Simulation summary

compound  space group  system  theory  result
AgAsO₃  R3̄  copper on the silver site, substituted fraction x = 1/8  HSE06  computed E_LUMO − E_HOMO 1.317 eV
RbTlCdSe₂  C2/m  phosphorus on the selenium site (3-fold site), substituted fraction x = 1/12  HISS  computed E_LUMO − E_HOMO 1.192 eV; net spin magnetization integrated over the cell 1 μ_B; maximum local spin moment 0.417 μ_B